Simulation summary

We ran r²SCAN+U on CuNiMnO4 in Imma and found that its maximum phonon frequency ω_max at the Gamma point (no NAC) is 670 cm^-1, its ratio of strongest-line to total infrared intensity (I_max/I_tot) is 35 %, its band strength A of the most intense infrared absorption is 1569 km/mol per formula unit, its volume-normalised total infrared band strength is 63.54 km/mol per Å³ and its strongest IR peak wavenumber is 429 cm^-1.